DFT results

Ag2PtMoTe6 [P-1] was studied in r²SCAN+rVV10, where its ΔHf equals -0.17 eV/atom.

Within r²SCAN+rVV10 shifted to the HSE06 gap, C13H18O3 [#4] is found to have a n∞ of 1.67, an electronic part of the relative permittivity (εel) of 2.80, a refractive index n (λ = 589 nm) of 1.70, a birefringence Δn at long wavelengths of 0.121, a Δn(589 nm) of 0.135 and an Abbe number (νd) of 35.

Within PBEsol+DMFT, nickel germanide (Ni3Ge) [#225] is found to have a largest long-lived d-shell local moment in the paramagnetic state of 0.131 Bohr magnetons, a highest instantaneous on-site magnetic moment of the d electrons of 0.996 Bohr magnetons and a QP mass enhancement of 1.487.

Within r²SCAN, MgRu2O6 [P42/mnm] (at 600 K) is found to have a cutoff frequency for 50% of the phonon heat transport of 86 cm-1 and a cutoff frequency for 90% of the phonon heat transport of 244 cm-1.